Calculated properties

crystal; space group; functional; result
6H-SiC; P63mc; GFN1-xTB (tight binding); "volume of the conventional unit cell 135.4 Å³; number of formula units Z 6"
MgSi2O4; Imma; LDA; volume of the conventional unit cell (Z = 4) 288.6 Å³
Fr4SeS5; Cm; PBEsol; "volume of the conventional unit cell 697.9 Å³; number of formula units Z 2; volume per atom 34.90 Å³"
H3IO2; P1; r²SCAN+D4; "volume of the conventional unit cell (Z = 3) 270.2 Å³; volume per atom 15.01 Å³"